Simulation summary

Calculations on R-3 La4Ti3O12(01-12) on Fd-3m Si(110), fit 2 with r2SCAN+rVV10 yield a work of separation W_sep of 1.26 J/m2, a smallest cross-interface atomic separation of 1.66 Å and an interface dipole Δ of -3.18 eV. Calculations on tetragonal AlGaAs2(100) [zincblende (110)] covered by cubic ZrO2(110) with r2SCAN+rVV10 yield a work of separation W_sep of 1.17 J/m2, a smallest cross-interface atomic separation of 1.72 Å and an interface dipole Δ of -1.66 eV. With r2SCAN+rVV10, we obtain for an In(101) coating on Li-ended LiAlO2(101) (remark: this method failed a lab check: a work of adhesion's change between two substrates) a work of separation W_sep of 0.540 J/m2, a Wad (capped at 2γ_metal) of 0.541 J/m2 and an angle of contact of 87.3 degrees. With r2SCAN+rVV10, we obtain for orthorhombic LaScO3(100) covered by rhombohedral CdCN2(11-20) a work of separation W_sep of 1.22 J/m2, a smallest cross-interface atomic separation of 2.07 Å and an interface dipole Δ of -0.53 eV. With r2SCAN+rVV10, we obtain for Im-3m Na(100) on P4/mmm BaNb7O9(001) a work of separation W_sep of 1.29 J/m2, a smallest cross-interface atomic separation of 2.45 Å and a work function of Na minus that of BaNb7O9 of -0.352 eV. Calculations on a Bi(0001) coating on rutile-structured TiO2(101) with r2SCAN+rVV10 (remark: this method failed a lab check: a work of adhesion's change between two substrates) yield a work of separation W_sep of 0.33 J/m2, a Wad (capped at 2γ_metal) of 0.33 J/m2 and an angle of contact of 86 degrees. Calculations on cubic ScAl3(110) covered by hexagonal Ti3Se4(10-10) with r2SCAN+rVV10 yield a work of separation W_sep of 1.66 J/m2, a smallest cross-interface atomic separation of 2.54 Å and a work function of Ti3Se4 minus that of ScAl3 of 0.09 eV. Calculations on Cmcm BaZnOS(011) on P21/c La2SiO5(100) with r2SCAN+rVV10 yield a work of separation W_sep of 0.789 J/m2, a smallest cross-interface atomic separation of 1.97 Å and an interface dipole Δ of 0.616 eV. With r2SCAN+rVV10, we obtain for cubic MnSe(100) covered by cubic Li2S(110) a work of separation W_sep of 0.85 J/m2, a smallest cross-interface atomic separation of 2.55 Å and an interface dipole Δ of -0.61 eV. Calculations on α-CdP2(010) covered by tetragonal Mo5Si3(101) with r2SCAN+rVV10 (remark: this method failed a lab check: work of separation) yield a work of separation W_sep of 2.05 J/m2. Calculations on tetragonal Ba2Nb5O9(001) covered by tetragonal V3B2(100) with r2SCAN+rVV10 yield a work of separation W_sep of 3.18 J/m2, a smallest cross-interface atomic separation of 1.92 Å and a work function of V3B2 minus that of Ba2Nb5O9 of 0.592 eV. Calculations on orthorhombic PdSe2(001) covered by fcc Pb(111) with r2SCAN+rVV10 (remark: this method failed a lab check: work of separation) yield a work of separation W_sep of 0.59 J/m2. With r2SCAN+rVV10, we obtain for P-3m1 Co2AlSi2(01-11) on P-62m TaN(10-11) a work of separation W_sep of 2.81 J/m2, a smallest cross-interface atomic separation of 1.77 Å and a work function of Co2AlSi2 minus that of TaN of 0.44 eV. Calculations on cubic GaSb(110) covered by fcc Ni(110) with r2SCAN+rVV10 (remark: this method failed a lab check: work of separation) yield a work of separation W_sep of 2.95 J/m2. Calculations on rhombohedral InSe(0001) covered by cubic LaSn3(111) with r2SCAN+rVV10 (remark: this method failed a lab check: work of separation) yield a work of separation W_sep of 0.46 J/m2. With r2SCAN+rVV10, we obtain for a Ru(0001) coating on YOF(0001) (remark: this method failed a lab check: a work of adhesion's change between two substrates) a work of separation W_sep of 0.630 J/m2, a Wad (capped at 2γ_metal) of 0.626 J/m2 and an angle of contact of 144 degrees. With r2SCAN+rVV10, we obtain for Fm-3m Au(111) on I-42d ZnSiAs2(110), fit 2 (remark: this method failed a lab check: work of separation) a work of separation W_sep of 1.37 J/m2. With r2SCAN+rVV10, we obtain for cubic BP(110) covered by cubic CoSi(110) (remark: this method failed a lab check: work of separation) a work of separation W_sep of 2.43 J/m2. With r2SCAN+rVV10, we obtain for Fm-3m Co2MnSi(110) on Pnma YScO3(100) (remark: this method failed a lab check: work of separation) a work of separation W_sep of 1.75 J/m2. With r2SCAN+rVV10, we obtain for a Li(110) coating on TiAl-ended Ti3AlC(001) a work of separation W_sep of 1.76 J/m2, a Wad (capped at 2γ_metal) of 1.10 J/m2, an angle of contact of 0 degrees and an interface spacing of 2.18 Å. With r2SCAN+rVV10, we obtain for tetragonal BaTiO3(100) covered by cubic ScAs(100) (remark: this method failed a lab check: work of separation) a work of separation W_sep of 1.32 J/m2. With r2SCAN+rVV10, we obtain for a W(110) coating on corundum-structured Al2O3(01−12) (remark: this method failed a lab check: a work of adhesion's change between two substrates) a work of separation W_sep of 2.10 J/m2, a Wad (capped at 2γ_metal) of 2.10 J/m2 and an angle of contact of 118 degrees. With r2SCAN+rVV10, we obtain for orthorhombic FeAl3Si2(100) covered by tetragonal Sn(100) a work of separation W_sep of 1.24 J/m2, a smallest cross-interface atomic separation of 2.72 Å and a work function of Sn minus that of FeAl3Si2 of -0.580 eV. With r2SCAN+rVV10, we obtain for cubic SrTiO3(110) covered by orthorhombic BaTiO3(010), fit 2 a work of separation W_sep of 2.99 J/m2, a smallest cross-interface atomic separation of 2.01 Å and an interface dipole Δ of -0.180 eV. With r2SCAN+rVV10, we obtain for cubic Ca3SnO(110) covered by tetragonal Nb3B2(100) (remark: this method failed a lab check: work of separation) a work of separation W_sep of 1.81 J/m2. With r2SCAN+rVV10, we obtain for cubic TiC(100) covered by β′-TaRu(110), fit 2 a work of separation W_sep of 3.63 J/m2, a smallest cross-interface atomic separation of 2.21 Å and a work function of TaRu minus that of TiC of -0.0779 eV. With r2SCAN+rVV10, we obtain for trigonal HfS2(0001) covered by cubic PbSe(100) a work of separation W_sep of 0.35 J/m2, a smallest cross-interface atomic separation of 3.39 Å and an interface dipole Δ of -0.57 eV. Calculations on tetragonal MoO2(001) covered by orthorhombic TiSi(210) with r2SCAN+rVV10 yield a work of separation W_sep of 2.68 J/m2, a smallest cross-interface atomic separation of 1.74 Å and a work function of TiSi minus that of MoO2 of 0.179 eV. With r2SCAN+rVV10, we obtain for tetragonal CuInS2(110) covered by cubic GaP(110) an ideal work of separation of 1.64 J/m2, a min. cross-interface atomic distance of 2.24 Å and an interface dipole Δ of 0.01 eV. Calculations on tetragonal KAlF4(001) covered by orthorhombic AlGaN2(010) [wurtzite (10-10)] with r2SCAN+rVV10 yield a work of separation W_sep of 0.384 J/m2, a smallest cross-interface atomic separation of 2.69 Å and an interface dipole Δ of 0.872 eV. With r2SCAN+rVV10, we obtain for tetragonal Ba2SnO4(001) covered by cubic KZnF3(100) a work of separation W_sep of 2.24 J/m2, a smallest cross-interface atomic separation of 1.93 Å and an interface dipole Δ of 1.59 eV. Calculations on a Mo(110) coating on WC-ended W2C(110) with r2SCAN+rVV10 yield a work of separation W_sep of 5.21 J/m2, a Wad (capped at 2γ_metal) of 5.21 J/m2, an angle of contact of 57.0 degrees and an interface spacing of 1.55 Å.